Formula  Symmetry  Case  Functional  Result
WCo₅ intermetallic  No. 194  point defect Hᵢ  DFT-r2SCAN  H binding energy (one added atom) 0.07 eV; lattice volume expansion due to a single hydrogen interstitial 1.7 Å^3; M_tot(host cell + one H atom) − M_tot(host cell) -0.69 μ_B; decrease in total magnetic moment on adding one H atom 0.69 μ_B
Mg4Rh2AlSi  P-6m2  -  DFT-r2SCAN  λ at the reflectance dip 620 nm; dip reflectivity R_dip 51 %